According to DFT (r2SCAN), Pb6Se5Te (C2/m, #12) has a volume of the conventional unit cell of 728.7 Å³, a number of atoms in the cell of 24 and a volume per atom of 30.36 Å³.
At the DFT-PBE level, tetragonal LaOF (P4/nmm, #129) shows a cell volume V of 99.47 Å³ and a number of atoms in the cell of 6.
At the DFT (LDA) level, Ti2ZrMoC4 (C2/m) shows a volume of the conventional unit cell of 167.0 Å³ and a number of atoms in the cell of 16.
At the GFN1-xTB (tight binding) level, wurtzite SiGe shows a conventional cell volume of 92.64 Å³, a number of formula units Z of 2 and a volume per atom of 23.16 Å³.
At the DFT (r2SCAN) level, Ag2CdSnSSe3 (Cm, #8) shows a volume of the conventional unit cell (16 atoms) of 433.5 Å³.
At the DFT-PBE level, Zr2N2O (I4/mmm) shows a cell volume V (10 atoms) of 181.2 Å³.
At the DFT-PBEsol level, calcite-type AlBO3 shows a unit cell volume (hexagonal axes) of 239.0 Å³ and a number of formula units Z of 6.
At the BEEF-vdW level, Yb3PbC (Pm-3m, #221) shows a volume of the unit cell (5 atoms) of 127.1 Å³ and a volume per atom of 25.43 Å³.
At the BLYP level, LaNiCu2 (R3m, #160) shows a conventional cell volume (hexagonal axes, 12 atoms) of 232.9 Å³.
At the MACE-MPA-0 (machine-learned potential) level, Sr2ZnN2 (I4/mmm, #139) shows a cell volume V of 194.1 Å³ and a number of atoms in the cell of 10.
According to PBEsol+D3(BJ), Ga4P2AsSb (R3m, #160) has a unit cell volume (hexagonal axes) of 540.8 Å³, a number of formula units Z of 3 and a volume per atom of 22.53 Å³.
According to r2SCAN+rVV10, CsTlSnSe3 (P-1, #2) has a unit cell volume of 455.5 Å³ and a number of formula units Z of 2.
According to DFT (r2SCAN), LiCrSe2 (P-3m1, #164) has a volume of the conventional unit cell of 73.84 Å³ and a number of atoms in the cell of 4.
At the r2SCAN+D3(BJ) level, In2TeSe (R3m, #160) shows a unit cell volume (hexagonal axes) of 392.8 Å³, a number of formula units Z of 3 and a volume per atom of 32.74 Å³.
According to DFT (r2SCAN), full-Heusler Ru2TiAl has a unit-cell volume of 221.8 Å³ and a number of formula units Z of 4.
According to DFT-PBEsol, La2Cu6Al (P-3m1, #164) has a cell volume V of 151.3 Å³ and a number of atoms in the cell of 9.
According to DFT-PBEsol, BeF2 (Fm-3m, #225) has a cell volume V (Z = 4) of 92.25 Å³.
At the DFT (r2SCAN) level, Lu5SbTe4 (R-3m, #166) shows a unit cell volume (hexagonal axes, Z = 3) of 823.2 Å³ and a volume per atom of 27.44 Å³.
According to r2SCAN+rVV10, GdPtBi (F-43m, #216) has a cell volume of 302.3 Å³ and a number of formula units Z of 4.
At the DFT (r2SCAN) level, Ni2Pd (Pnma, #62) shows a cell volume (12 atoms) of 146.0 Å³.
At the DFT (r2SCAN) level, LiCdCl3 (C2/m) shows a conventional cell volume (20 atoms) of 452.8 Å³.
At the DFT (r2SCAN) level, Y2MoAl3 (R-3m, #166) shows a volume of the unit cell (hexagonal axes) of 362.2 Å³, a number of atoms in the cell of 18 and a volume per atom of 20.12 Å³.
According to vdW-DF3-opt1, NiIn2 (Fm-3m, #225) has a unit cell volume (12 atoms) of 230.4 Å³.
According to DFT (r2SCAN), Co2P (Amm2, #38) has a unit-cell volume (18 atoms) of 191.5 Å³ and a volume per atom of 10.64 Å³.
According to HSEsol, Tl24Hg7SnBr40 (I-4m2, #119) has a unit-cell volume (Z = 2) of 4588 Å³.
At the DFT-PBEsol level, RbNaZn2P2 (P4mm) shows a conventional cell volume (6 atoms) of 132.8 Å³ and a volume per atom of 22.14 Å³.
At the DFT (LDA) level, Hf2PtPd (P4/mmm, #123) shows a unit cell volume of 69.19 Å³, a number of atoms in the cell of 4 and a volume per atom of 17.30 Å³.
At the DFT-PBEsol level, V3Nb5 (P4/mmm, #123) shows a cell volume V (8 atoms) of 126.7 Å³.
According to DFT (r2SCAN), K3Sb2Cl9 (P321, #150) has a unit-cell volume (14 atoms) of 451.7 Å³.
According to r2SCAN+rVV10, Sr2Pd2Sb (C2/c, #15) has a unit cell volume of 494.0 Å³, a number of formula units Z of 4 and a volume per atom of 24.70 Å³.
According to PET-OMat-S (machine-learned potential), Co4PtNi (P-6m2, #187) has a unit cell volume (Z = 1) of 71.41 Å³.
According to DFT (r2SCAN), U2V2O11 (P21/c) has a unit-cell volume of 483.3 Å³ and a number of atoms in the cell of 30.